First-principles data

Within PBE+D3(BJ), Cs3BrI2 (C2/m, No. 12) is found to have a cell volume (Z = 4) of 1106 Å³. Within r2SCAN, Sn2HgBi2 intermetallic (P4/mbm, No. 127) is found to have a cell volume of 306.8 Å³ and a number of formula units Z of 2. Within PBEsol, hafnium titanium vanadium silicide (HfTiV2Si4) (Pm, No. 6) is found to have a cell volume of 114.0 Å³, a number of formula units Z of 1 and a volume per atom of 14.26 Å³. Within r2SCAN, calcium indium oxide (Ca2In2O5) (Pmm2, No. 25) is found to have a cell volume of 139.8 Å³ and a number of formula units Z of 1. titanium gallium carbide (Ti3GaC) (Pm-3m, No. 221) was studied in HSE06, where its cell volume equals 70.36 Å³ and its number of atoms in the cell equals 5. yttrium monosilicide (P21/m, No. 11) was studied in PET-OMat-S (machine-learned potential), where its cell volume equals 86.82 Å³ and its number of formula units Z equals 2. Within PBEsol, scandium indium nitride (ScInN2) (C2/m, No. 12) is found to have a cell volume of 190.6 Å³ and a number of formula units Z of 4. Within PET-OMat-S (machine-learned potential), Ba2CPNI2 (Cm, No. 8) is found to have a cell volume of 494.8 Å³ and a number of formula units Z of 2. Within r2SCAN+rVV10, Ba2NCl (R3m, No. 160) is found to have a cell volume (hexagonal axes, 12 atoms) of 322.6 Å³. Within rev-vdW-DF2, boron nitride (F-43m, No. 216) is found to have a cell volume of 47.46 Å³ and a number of formula units Z of 4. Within SevenNet-l3i5 (machine-learned potential), B1 lanthanum phosphide is found to have a cell volume of 220.6 Å³ and a number of formula units Z of 4. ordered Cd0.75Hg0.25Se0.5S0.5 (Pm, No. 6) was studied in PBE, where its cell volume equals 223.8 Å³ and its number of atoms in the cell equals 8. Within r2SCAN+rVV10, C14H18N2OS (P-1, No. 2) is found to have a cell volume of 637.9 Å³ and a number of atoms in the cell of 72. HfSSe (R3m) was studied in PBEsol, where its cell volume (hexagonal axes) equals 844.5 Å³ and its number of atoms in the cell equals 36. CoAuCu3In intermetallic (P3m1, No. 156) was studied in HSEsol, where its cell volume equals 84.16 Å³ and its number of formula units Z equals 1. Within r2SCAN, L12 Co3Nb is found to have a cell volume (4 atoms) of 46.68 Å³. Within PBEsol, K2CdCl2Br2 (I4/mmm) is found to have a cell volume of 432.1 Å³ and a number of atoms in the cell of 14. Within LDA, Mg3CdO4 (Pmmm) is found to have a cell volume of 81.27 Å³ and a number of atoms in the cell of 8. Within r2SCAN+D3(BJ), Lu2SnCl2 (P-3m1) is found to have a cell volume (Z = 1) of 133.4 Å³. In3PO7 (R3m, No. 160) was studied in r2SCAN, where its cell volume (hexagonal axes, Z = 3) equals 458.8 Å³. Zr2O2STe (P21, No. 4) was studied in MACE-MPA-0 (machine-learned potential), where its cell volume equals 202.0 Å³ and its number of formula units Z equals 2. calcium scandium telluride (CaSc2Te3) (P-3m1, No. 164) was studied in r2SCAN+rVV10, where its cell volume equals 162.7 Å³ and its number of formula units Z equals 1. CsSc4FeIrTe2 (P4/mmm) was studied in r2SCAN, where its cell volume (9 atoms) equals 242.6 Å³. Within PET-MAD-S 1.6 (machine-learned potential), Zr2V3Ir intermetallic (R-3m, No. 166) is found to have a cell volume (hexagonal axes) of 300.4 Å³, a number of atoms in the cell of 18 and a volume per atom of 16.69 Å³.